Calculated properties

| Crystal | Space group | Functional | EFG tensor eigenvalue V<sub>zz</sub> for V [×10²¹ V/m²] | Asymmetry parameter of the electric field gradient at V | V quadrupolar coupling constant C<sub>Q</sub> (absolute value) [MHz] | Highest V NQR frequency [MHz] | EFG tensor eigenvalue V<sub>zz</sub> for Ni [×10²¹ V/m²] | Asymmetry parameter of the electric field gradient at Ni |
|---|---|---|---|---|---|---|---|---|
| VNi<sub>2</sub>Pd<sub>6</sub> | C2/m | r²SCAN | 1.74 | 0.22 | 2.19 | 0.466 | 3.02 | 0.25 |